{"compound": "orthorhombic Sr2Pt9Al16", "space_group": "Immm", "method": "DFT (r2SCAN)", "resistivity times mean free path along worst axis [×10⁻¹⁶ Ω m²]": 43.4}
{"compound": "MoRu3", "space_group": "P63/mmc", "method": "AM05", "volume [Å³/atom]": 13.6}
{"compound": "monoclinic Ge(SeO3)2", "space_group": "P2_1/c", "method": "DFT (r2SCAN)", "percent change of axes for 1 percent of volume (a)": 0.07, "percent change of axes for 1 percent of volume (b)": 0.73, "percent change of axes for 1 percent of volume (c)": 0.20}
{"compound": "tetragonal HfSiO4", "space_group": "I4_1/amd", "system": "titanium atom occupying a hafnium lattice site adjacent to the silicon vacancy (Ti_Hf–V_Si)", "method": "PBE0", "remark": "Ti_Hf–v_Si can rearrange into a lower defect", "transition level above valence band (-1/-3) [eV]": 3.30}
{"compound": "tetragonal Cu2WS4", "space_group": "P-42m", "method": "r²SCAN+rVV10 shifted to the HSE06 gap", "refractive index at 589 nm (across c)": 2.93, "refractive index at 589 nm (along c)": 2.57}
{"compound": "SiSe2", "space_group": "I-42d", "method": "hybrid DFT (HSE06)", "calculated least direct gap [eV]": 3.33, "calculated band gap with spin-orbit coupling [eV]": 3.21, "expt.": "SiSe2 (phase not stated): band gap = 2.4 eV"}
{"compound": "tetragonal CaAg2SnSe4", "space_group": "I-4", "method": "DFT (PBEsol)", "remark": "doubtful", "hole mass (harmonic mean over directions) [m_e]": 0.321}
{"compound": "perovskite CdSnO3", "method": "hybrid DFT (HSE06)", "formation energy [eV/atom]": -1.43}
{"compound": "monoclinic PbVBr4", "space_group": "C2/m", "method": "hybrid DFT (HSE06)", "sizes of the largest moments within atomic spheres (V) [μB]": 2.62}
{"compound": "monoclinic Ca6As2N", "space_group": "P2_1/c", "method": "r²SCAN+rVV10", "states at the Fermi level per eV per atom of its element (Ca 3d)": 0.058, "states at the Fermi level per eV per atom of its element (As 4s)": 0.002, "states at the Fermi level per eV per atom of its element (As 4p)": 0.021, "states at the Fermi level per eV per atom of its element (N 2p)": 0.010}
{"compound": "hexagonal SrPt", "space_group": "P6_3/mmc", "method": "r²SCAN+rVV10", "volume [Å³/atom]": 27.1}
{"compound": "tetragonal Ba4Mg3Zn", "space_group": "P4/mmm", "method": "DFT (r2SCAN)", "width of hyperbolic range [eV]": 0.00, "mean interband ε2 from 800 to 2500 nm": 22}